DFT results

| Formula | Space group | Functional | Formation energy [eV/atom] |
|---|---|---|---|
| LiLaSnP2 | Pnma | r2SCAN | -0.9 |